First-principles data

B2 ScRh [Pm-3m] by PBEsol, harmonic -> edge ratio ν<sub>high</sub>/ν<sub>low</sub> of the lowest-frequency vibrational band gap calculated with PBEsol (1 if no gap opens) 1, E<sub>ZPE</sub> from PBEsol phonons 33.1 meV/atom, vibrational entropy at 298 K (PBEsol) 62.2 J/(mol K)
ScZrGaN [P6<sub>3</sub>mc] by PBEsol, quasi-harmonic to first order, at constant pressure -> PBEsol specific heat at constant pressure at 300 K 86.8 J/(mol K)
Rh [Fm-3m] by PBEsol -> mean linear thermal expansivity at 300 K 7.651 10⁻⁶/K, mean Gruneisen parameter ⟨γ⟩ (300 K) 2.286, heat capacity at constant pressure (300 K) 24.70 J/(mol K), entropy at 298.15 K 30.83 J/(mol K); vs measured: linear thermal expansion coefficient = 8.3 10⁻⁶/K (mean coefficient), Grüneisen parameter = 2.26, heat capacity = 25.3 J/(mol K) (fcc, 273 K), standard entropy = 31.51 J/(mol K) (298 K)
Rh<sub>5</sub>Zn<sub>2</sub>SiB<sub>2</sub> [P4/mbm] by a learned potential, quasi-harmonic to first order, at constant pressure, on a structure that the potential relaxed and DFT didn't -> C<sub>p</sub> at 300 K (MLIP) 222 J/(mol K)
K2S [Fm-3m] by PET-OMAD-S (machine-learned potential) -> mean linear thermal expansivity at 300 K 31.63 10⁻⁶/K, mean Gruneisen parameter ⟨γ⟩ (300 K) 1.541, heat capacity at constant pressure (300 K) 75.60 J/(mol K), entropy at 298.15 K 118.98 J/(mol K); vs measured: heat capacity = 74.7 J/(mol K) (298 K)
hexagonal tantalum diboride (TaB2) by PBEsol -> mean linear thermal expansivity at 300 K 6.015 10⁻⁶/K, mean Gruneisen parameter ⟨γ⟩ (300 K) 1.885, heat capacity at constant pressure (300 K) 50.25 J/(mol K), entropy at 298.15 K 47.37 J/(mol K); vs measured: linear thermal expansion coefficient = 8.2 10⁻⁶/K, heat capacity = 48.12 J/(mol K) (AlB2 type), standard entropy = 44.4 J/(mol K) (298 K)
Na<sub>4</sub>Mg<sub>3</sub>ZnAs<sub>4</sub> [I-42m] by PBEsol -> mean linear thermal expansivity at 300 K 22.41 10⁻⁶/K, mean Gruneisen parameter ⟨γ⟩ (300 K) 1.379, heat capacity at constant pressure (300 K) 290.5 J/(mol K), entropy at 298.15 K 417.0 J/(mol K)
LiMg<sub>2</sub>Ag [Fm-3m], element: Ag by PBEsol, harmonic, at constant volume -> constant-volume heat capacity at 298 K (PBEsol, harmonic approximation) 91.6 J/(mol K)
CaLu<sub>2</sub>Ag<sub>2</sub>S<sub>5</sub> [C2/m] by a learned potential, harmonic, on a structure that the potential relaxed and DFT didn't -> edge ratio ν<sub>high</sub>/ν<sub>low</sub> of the lowest-lying vibrational band gap predicted by an ML potential (1 for a gapless spectrum) 1, E<sub>ZP</sub> (ML potential) 30.8 meV/atom, vibrational entropy at 298 K from a machine-learning potential 372 J/(mol K)
Ni3O4 [Fd-3m] by PET-OMat, harmonic (on a structure that the potential relaxed and DFT didn't) -> edge ratio ν<sub>high</sub>/ν<sub>low</sub> of the lowest-lying vibrational band gap predicted by an ML potential (1 for a gapless spectrum) 1, E<sub>ZP</sub> (ML potential) 56.9 meV/atom, vibrational entropy at 298 K from a machine-learning potential 146.3 J/(mol K), lattice specific heat C<sub>v</sub> at 298 K (harmonic phonons, ML potential) 142.8 J/(mol K)
sodium yttrium oxide (NaYO<sub>2</sub>) [R-3m] by PBEsol -> entropy at 298.15 K 88.68 J/(mol K)
Mg3Ni5Ga2H3 [P4/mmm], element: H by a learned potential, harmonic, on a structure that the potential relaxed and DFT didn't -> edge ratio ν<sub>high</sub>/ν<sub>low</sub> of the lowest-lying vibrational band gap predicted by an ML potential (1 for a gapless spectrum) 1.96, E<sub>ZP</sub> (ML potential) 70.0 meV/atom, vibrational entropy at 298 K from a machine-learning potential 312 J/(mol K), average vibrational frequency of H from a machine-learning potential 1001 cm-1, MLIP-predicted per-axis RMS thermal displacement of H atoms at 298 K 0.152 angstrom
CaPb<sub>3</sub> [Pm-3m] by PBEsol -> lowest zone-center optical phonon frequency (negative if imaginary) 43.46 cm-1, mean linear thermal expansivity at 300 K 20.83 10⁻⁶/K, mean Gruneisen parameter ⟨γ⟩ (300 K) 1.910, heat capacity at constant pressure (300 K) 102.92 J/(mol K), entropy at 298.15 K 208.72 J/(mol K)
rhodium triphosphide (RhP<sub>3</sub>) [Im-3] by PBEsol, quasi-harmonic to first order, at constant pressure, with the electrons' part, if any -> PBEsol specific heat at constant pressure at 300 K 82.8 J/(mol K)
CaRh<sub>3</sub>B<sub>2</sub> [P6/mmm] by PBEsol, quasi-harmonic to first order, at constant pressure -> PBEsol specific heat at constant pressure at 300 K 128.4 J/(mol K)
zirconium monophosphide (ZrP) [Fm-3m], at: L by r2SCAN, harmonic, at constant volume -> harmonic vibrational heat capacity at 298 K calculated with r2SCAN 44.6 J/(mol K)